First-principles data

r2SCAN+U run on NiMgLa2O6 in R-3 finished: average La Bader charge = 2.15 e, average Mg Bader charge = 1.75 e, average Ni Bader charge = 1.56 e, average O Bader charge = -1.27 e
r2SCAN meta-GGA run on TcNa4Se5 in P-1, spin-paired calculation finished: D_calc = 4.11 g/cm³, E_coh = 3.11 eV/atom, D(EF) = 0.336 per eV per atom
r2SCAN meta-GGA run on Al8Cr4La in I4/mmm finished: V/N = 16.9 Å^3/atom
r2SCAN+D4 run on HgCd3S2Se2 in R3m finished: conduction-band effective mass = 0.08 m_e